When V_Ag in Ag2Ga2TeS3 (C2) is calculated with HSE06 hybrid DFT (remark: further charges may be stable), the transition level above valence band (0/-1) is 0.10 eV and the transition level below conduction band (0/-1) is 1.81 eV.